According to r2SCAN, monoclinic Zr8Sc7CuN16 [Cm, monoclinic] has a volume of the unit cell of 747.5 Å³ and a number of formula units Z of 2. At the r2SCAN level, orthorhombic CoHfGe [Pnma, orthorhombic] shows a volume of the unit cell (Z = 4) of 181.3 Å³ and a volume per atom of 15.11 Å³. According to r2SCAN+U, monoclinic FeTl3Na4O8 [C2/m, monoclinic] has a volume of the unit cell (Z = 2) of 408.3 Å³ and a volume per atom of 12.76 Å³. According to r2SCAN, Cr3C6Sb2Te2 [P-3m1] has a volume of the unit cell (Z = 1) of 243.0 Å³.